r2SCAN with HSE06 band edges predicts that a substitutional carbon impurity at the oxygen site (C_O) in Sr₃GeO₅ in P4/ncc (on the 16g position, fractional coordinates 0.08, 0.66, 0.4) has an emission linewidth at 300 K for electron capture by the +4 charge state of 0.82 eV.
r2SCAN with HSE06 band edges gives Sr on Y's site in SrY2Si3O10 in P-1 (site 2i at 0.36 0.75 0.99) (remark: further charges may be stable) an emission linewidth at 300 K for electron capture by the 0 charge state of 0.80 eV.
DD-RSH-CAM predicts that a substitutional chromium impurity at the barium site (Cr_Ba) in tetragonal perovskite BTO (remark: further charges may be stable; By its imaginary polar vibration the perfect crystal would distort at 0 K, and these numbers are for the undistorted form) has an emission FWHM at 300 K for hole capture in charge state 0 of 0.70 eV.
r2SCAN with HSE06 band edges gives yttrium on the bismuth site (Y_Bi) in Y₃BiO₇ in P1̄ (Wyckoff site 1b, x = 0, y = 0, z = 0.5) (remark: further charges may be stable) an emission linewidth at 300 K for electron capture by the -1 charge state of 0.66 eV.
r2SCAN with HSE06 band edges predicts that the sulfur vacancy (V_S) in zinc sulphide (ZnS) in P3m1 (1a site at (0, 0, 0.34)) (remark: further charges may be stable) has an emission FWHM at 300 K for hole capture in charge state +1 of 0.58 eV.
r2SCAN with HSE06 band edges predicts that Zr on La's site in BaLa2ZnS5 in I4/mcm has an emission FWHM at 300 K for hole capture in charge state 0 of 0.37 eV.
r2SCAN with HSE06 band edges predicts that a substitutional lithium impurity at the strontium site (Li_Sr) in SZO (SrZrO₃) in Pnma has an emission linewidth at 300 K for electron capture by the 0 charge state of 0.67 eV.
DD-RSH-CAM gives a substitutional lithium impurity at the strontium site (Li_Sr) in Sr₃Ga₄O₉ in P1̄ (2i site at (0.06, 0.05, 0.19)) an emission linewidth at 300 K for electron capture by the 0 charge state of 0.71 eV.
r2SCAN with HSE06 band edges predicts that a substitutional niobium impurity at the molybdenum site (Nb_Mo) in orthorhombic lutetium molybdate (Wyckoff position 8d at (0.14, 0.39, 0.38)) has an emission linewidth at 300 K for electron capture by the 0 charge state of 0.65 eV.
r2SCAN with HSE06 band edges predicts that a substitutional nitrogen impurity at the oxygen site (N_O) in Ba₂HfO₄ in I4/mmm (4c site (0, 0.5, 0)) has an emission linewidth at 300 K for electron capture by the 0 charge state of 0.64 eV.
r2SCAN with HSE06 band edges predicts that nitrogen on the zinc site (N_Zn) in Zn₂GaPN₄ in I4̄ (2a site at (0, 0, 0)) (remark: further charges may be stable) has an emission linewidth at 300 K for electron capture by the +1 charge state of 0.58 eV.
r2SCAN with HSE06 band edges gives a substitutional promethium impurity at the strontium site (Pm_Sr) in SrGaTaO₅ in C2/c (remark: further charges may be stable) an emission FWHM at 300 K for hole capture in charge state 0 of 0.66 eV.
r2SCAN+rVV10 with HSE06 band edges predicts that a substitutional nickel impurity at the tungsten site (Ni_W) in tungstenite (tungsten disulfide) in P6₃/mmc has an emission linewidth at 300 K for electron capture by the 0 charge state of 0.15 eV.
r2SCAN with HSE06 band edges gives the fluorine vacancy (V_F) in Na₅Pr₄Si₄O₁₆F in I4̄ an emission FWHM at 300 K for hole capture in charge state 0 of 0.72 eV.
r2SCAN with HSE06 band edges gives a substitutional zirconium impurity at the scandium site (Zr_Sc) in ordered Sc₀.₂₅Al₀.₇₅N in Cm (remark: further charges may be stable) an emission FWHM at 300 K for hole capture in charge state 0 of 0.60 eV.
r2SCAN+rVV10 with HSE06 band edges gives a substitutional rhenium impurity at the molybdenum site (Re_Mo) in 2H-molybdenum diselenide an emission FWHM at 300 K for hole capture in charge state 0 of 0.24 eV.
r2SCAN with HSE06 band edges predicts that niobium on the dysprosium site (Nb_Dy) in tetragonal dysprosium niobate (remark: further charges may be stable) has an emission FWHM at 300 K for hole capture in charge state +1 of 0.62 eV.
r2SCAN+rVV10 with HSE06 band edges predicts that a molybdenum interstitial (Moᵢ) in ordered W₀.₅Mo₀.₅S₂ in Amm2 has an emission FWHM at 300 K for hole capture in charge state 0 of 0.21 eV.
r2SCAN with HSE06 band edges gives hydrogen at an interstitial site (Hᵢ) in Na₃SbO₃ in I4̄3m an emission FWHM at 300 K for hole capture in charge state 0 of 0.68 eV.
r2SCAN+rVV10 with HSE06 band edges predicts that a substitutional chromium impurity at the tellurium site (Cr_Te) in tellurium dioxide (TeO₂) in C2/c has an emission linewidth at 300 K for electron capture by the 0 charge state of 0.71 eV.
r2SCAN+rVV10 with HSE06 band edges gives a substitutional chlorine impurity at the sulfur site (Cl_S) in Rb₂Pt₃S₄ in Fmmm an emission FWHM at 300 K for hole capture in charge state 0 of 0.38 eV.